DFT results

monolayer SnO on Ga(010) | r²SCAN+rVV10 with HSE06 band edges (remark: this method failed a lab check: a barrier's change between two contacts, against spectra) | electron barrier 1.64 eV | hole barrier 2.35 eV
Pd (111) coating on Ca-terminated CaSnO₃ (010) | r²SCAN+rVV10 with HSE06 band edges | electron barrier 1.17 eV
hexagonal TaB₂ (101̄1)/zircon TbVO₄ (110) contact | r²SCAN+rVV10 with HSE06 band edges (remark: this method failed a lab check: a barrier's change between two metals on one substrate; 4f levels left out) | electron barrier 0.42 eV | hole barrier 4.03 eV
Ge (100) contacted by VCoSi | r²SCAN with HSE06 band edges (remark: this method failed its lab check) | electron barrier 0.53 eV | hole barrier 0.12 eV
Rh (111) coating on SrHfO₃ (001) | r²SCAN+rVV10 with HSE06 band edges | electron barrier 2.30 eV
body-centered cubic Ta (110)/bixbyite Dy₂O₃ (110) contact | r²SCAN+rVV10 with HSE06 band edges (remark: this method failed a lab check: a barrier's change between two metals on one substrate; 4f levels left out) | electron barrier 1.16 eV | hole barrier 4.34 eV
Fd-3m PrPt2(100) on P4/nmm WO3(001) | r²SCAN+rVV10 with HSE06 band edges (remark: this method failed a lab check: a barrier's change between two metals on one substrate; 4f levels left out) | electron barrier -0.75 eV | hole barrier 2.41 eV
R-3m PdCoO2(0001) on Pnma LaRhO3(110) | r²SCAN+rVV10 with HSE06 band edges (remark: this method failed a lab check: a barrier's change between two metals on one substrate) | electron barrier 0.792 eV | hole barrier 1.35 eV
AlGaAs₂ (001) contacted by TiRe | r²SCAN with HSE06 band edges (remark: this method failed its lab check) | electron barrier 1.00 eV | hole barrier 0.74 eV
Mo (110) coating on Hf-terminated SrHfO₃ (010) | r²SCAN+rVV10 with HSE06 band edges | electron barrier 1.91 eV
SiGe (110) contacted by Hf | r²SCAN with HSE06 band edges | electron barrier 0.595 eV | hole barrier 0.439 eV
AlGaN₂ (0001) contacted by Ag₃In | r²SCAN with HSE06 band edges (remark: this method failed its lab check) | electron barrier 1.80 eV | hole barrier 2.38 eV
TiAl3-type NbGa₃ (001)/orthorhombic SrHfO₃ (010) contact | r²SCAN+rVV10 with HSE06 band edges (remark: this method failed a lab check: a barrier's change between two metals on one substrate) | electron barrier 1.91 eV | hole barrier 3.83 eV
Pm-3m TiRe(111) on P4/nmm WO3(001) | r²SCAN+rVV10 with HSE06 band edges (remark: this method failed a lab check: a barrier's change between two metals on one substrate) | electron barrier -0.76 eV | hole barrier 2.43 eV
face-centered cubic Au (110)/tetragonal InGaAs₂ (100) [zincblende (110)] contact | r²SCAN+rVV10 with HSE06 band edges (remark: this method failed a lab check: a barrier's change between two metals on one substrate) | electron barrier 0.16 eV | hole barrier 0.40 eV
fluorine at an interfacial interstitial position in the NiGe(212)/Ge(001) contact, 1.55×10¹⁴ per cm² | HSE06 (remark: another sort of site lies lower; an idealized interface; the same calculation in r2SCAN failed its lab check) | electron barrier 0.64 eV | hole barrier 0.10 eV
diamond (100) contacted by Fe₃Si | r²SCAN with HSE06 band edges (remark: this method failed its lab check) | electron barrier 4.16 eV | hole barrier 1.14 eV
Mo on diamond(111) | r²SCAN with HSE06 band edges (remark: this method failed its lab check) | electron barrier 4.28 eV | hole barrier 1.01 eV
rhombohedral Ti₅Al₂C₃ (0001)/cubic BAs (110) contact | r²SCAN+rVV10 with HSE06 band edges (remark: this method failed a lab check: a barrier's change between two metals on one substrate) | electron barrier 1.18 eV | hole barrier 0.57 eV
4H-SiC (0001̄) contacted by ZrFe₂ | r²SCAN with HSE06 band edges (remark: this method failed its lab check) | electron barrier 1.70 eV | hole barrier 1.43 eV
1L-MoSSe (Se side down) contacted by Tl (101̄0) | r²SCAN+rVV10 with HSE06 band edges (remark: this method failed a lab check: a barrier's change between two contacts, against spectra) | electron barrier 0.484 eV | hole barrier 1.463 eV
3C-Ag (110)/C54 RuAl₂ (001) contact | r²SCAN+rVV10 with HSE06 band edges (remark: this method failed a lab check: a barrier's change between two metals on one substrate) | electron barrier 0.83 eV | hole barrier -0.24 eV
monoclinic MoTe₂ (001)/cubic GaSb (110) contact | r²SCAN+rVV10 with HSE06 band edges (remark: this method failed a lab check: a barrier's change between two metals on one substrate) | electron barrier 0.727 eV | hole barrier -0.113 eV
Ag (111) coating on layered boron nitride-structured BN (0001) | r²SCAN+rVV10 with HSE06 band edges | electron barrier 3.00 eV